r2SCAN, quasi-harmonic to first order, at constant pressure, with the electrons' part, if any run on BaCaLa2O2F6 (Pmma, orthorhombic) finished: r2SCAN-calculated heat capacity Cp at 300 K = 276 J/(mol K)
r2SCAN run on BaEu2PtO5 (P-4b2, tetragonal) finished: convex hull distance ΔE_hull = 0.0 meV/atom, cohesive energy (E_coh) = 5.50 eV atom⁻¹, D(EF) = 0.55 per eV per atom, bare electronic specific heat coefficient γ = 11.79 mJ/(mol K²), crystal density = 8.98 g/cm3, heat of formation with spin-orbit effects included = -2.595 eV atom⁻¹
r2SCAN run on Pd8AuSi2 (Immm) finished: convex hull distance ΔE_hull = 70 meV/atom, cohesive energy (E_coh) = 4.54 eV atom⁻¹, D(EF) = 0.37 per eV per atom, bare electronic specific heat coefficient γ = 9.5 mJ/(mol K²), crystal density = 11.2 g/cm3, heat of formation with spin-orbit effects included = -0.396 eV atom⁻¹
r2SCAN, quasi-harmonic to first order, at constant pressure, with the electrons' part, if any run on Sc2InS4 (Fd-3m, cubic) finished: r2SCAN-calculated heat capacity Cp at 300 K = 165.9 J/(mol K)
r2SCAN run on CaSc2Zn9 (R-3m, rhombohedral) finished: convex hull distance ΔE_hull = 0.0 meV/atom, cohesive energy (E_coh) = 2.29 eV atom⁻¹, D(EF) = 0.51 per eV per atom, bare electronic specific heat coefficient γ = 14.5 mJ/(mol K²), crystal density = 5.94 g/cm3
PBEsol+DMFT run on CoRh2Se4 (C2/m, monoclinic) finished: Sommerfeld parameter γ = 15.995 mJ/(mol K²)
r2SCAN run on La12Co6Ag (Im-3) finished: convex hull distance ΔE_hull = 61 meV/atom, cohesive energy (E_coh) = 4.15 eV atom⁻¹, D(EF) = 0.90 per eV per atom, bare electronic specific heat coefficient γ = 40.5 mJ/(mol K²), crystal density = 6.73 g/cm3
r2SCAN run on TaPt6Al (P4/mmm) finished: convex hull distance ΔE_hull = 1 meV/atom, cohesive energy (E_coh) = 6.47 eV atom⁻¹, D(EF) = 0.16 per eV per atom, bare electronic specific heat coefficient γ = 3.04 mJ/(mol K²), crystal density = 18.8 g/cm3, heat of formation with spin-orbit effects included = -0.740 eV atom⁻¹
r2SCAN run on Mg2MoB6 (P6/mmm, hexagonal) finished: convex hull distance ΔE_hull = 0.0 meV/atom, cohesive energy (E_coh) = 5.45 eV atom⁻¹, D(EF) = 0.13 per eV per atom, bare electronic specific heat coefficient γ = 2.88 mJ/(mol K²), crystal density = 4.28 g/cm3
r2SCAN run on Ti4Ge2CO (P-3m1) finished: convex hull distance ΔE_hull = 135 meV/atom, cohesive energy (E_coh) = 5.82 eV atom⁻¹, D(EF) = 0.48 per eV per atom, bare electronic specific heat coefficient γ = 9.04 mJ/(mol K²), crystal density = 5.84 g/cm3
r2SCAN run on MnPd4Ag (Pmmm, orthorhombic) finished: convex hull distance ΔE_hull = 37 meV/atom, cohesive energy (E_coh) = 3.98 eV atom⁻¹, D(EF) = 0.39 per eV per atom, bare electronic specific heat coefficient γ = 5.58 mJ/(mol K²), crystal density = 10.66 g/cm3
r2SCAN run on Na4Cd2Si3O10 (C2/c, monoclinic) finished: molar heat capacity at constant volume at 50 K = 65 J/(mol K), molar heat capacity at constant volume at 100 K = 160 J/(mol K), molar heat capacity at constant volume at 200 K = 281 J/(mol K), molar heat capacity at constant volume at 298 K = 346 J/(mol K), molar heat capacity at constant volume at 600 K = 428 J/(mol K), molar heat capacity at constant volume at 1000 K = 456 J/(mol K)
PBEsol+DMFT run on MoVS4 (Cm, monoclinic), nanosheet, 1 monolayer finished: Sommerfeld parameter γ = 7.830 mJ/(mol K²)
r2SCAN run on Y2NiAs (Amm2) finished: convex hull distance ΔE_hull = 91 meV/atom, cohesive energy (E_coh) = 4.95 eV atom⁻¹, D(EF) = 0.53 per eV per atom, bare electronic specific heat coefficient γ = 4.96 mJ/(mol K²), crystal density = 6.06 g/cm3
r2SCAN run on InGa2 (Cmmm, orthorhombic) finished: convex hull distance ΔE_hull = 118 meV/atom, cohesive energy (E_coh) = 2.57 eV atom⁻¹, D(EF) = 0.39 per eV per atom, bare electronic specific heat coefficient γ = 2.76 mJ/(mol K²), crystal density = 6.75 g/cm3
r2SCAN run on MgZn2In (P4/mmm, tetragonal) finished: convex hull distance ΔE_hull = 115 meV/atom, cohesive energy (E_coh) = 1.77 eV atom⁻¹, D(EF) = 0.30 per eV per atom, bare electronic specific heat coefficient γ = 2.80 mJ/(mol K²), crystal density = 6.11 g/cm3